r2SCAN+rVV10 predicts that AcPtSi (P4/nmm) has a magnetic moment of 0.00 μB/formula unit.